DFT results

When Au1 Ni2 Zn1 [I-4m2] is calculated with MACE-MPA-0 (machine-learned potential), the unit-cell volume is 106.0 Å³ and the number of atoms in the cell is 8.

When Al3 Cu1 Ir4 [P4/mmm] is calculated with r2SCAN, the unit-cell volume (Z = 1) is 106.2 Å³.

We ran r2SCAN+D3(BJ) on Hf2VPtSe6Te2 [Pm] and found that its unit-cell volume is 295.3 Å³ and its number of formula units Z is 1.

When ScInS2 [R-3m] is calculated with r2SCAN, the unit-cell volume (hexagonal axes, 12 atoms) is 272.6 Å³ and the volume per atom is 22.72 Å³.

We ran PBE on Co3 Cr1 [R-3m] and found that its unit-cell volume (hexagonal axes, 12 atoms) is 131.1 Å³ and its volume per atom is 10.92 Å³.

We ran r2SCAN on Ca1 F2 [P42/mnm] and found that its unit-cell volume (Z = 2) is 95.04 Å³ and its volume per atom is 15.84 Å³.

We ran r2SCAN on N1 O4 P1 Sr3 [Fmm2] and found that its unit-cell volume (Z = 8) is 1027 Å³ and its volume per atom is 14.27 Å³.

When Ba2 Na1 O6 Re1 [Fm-3m] is calculated with SevenNet-0 (machine-learned potential), the unit-cell volume (40 atoms) is 596.4 Å³.

We ran LDA on Ge2 Sb1 Sc1 Se5 [P3m1] and found that its unit-cell volume is 213.8 Å³ and its number of formula units Z is 1.

We ran PBEsol on As3 Be2 P1 Sn2 [C2] and found that its unit-cell volume is 340.3 Å³, its number of formula units Z is 2 and its volume per atom is 21.27 Å³.

We ran r2SCAN on Ga9 Ir2 Sr1 [P6/mmm] and found that its unit-cell volume is 224.8 Å³ and its number of formula units Z is 1.

We ran r2SCAN on S3 V1 [Ama2] and found that its unit-cell volume is 412.8 Å³ and its number of atoms in the cell is 16.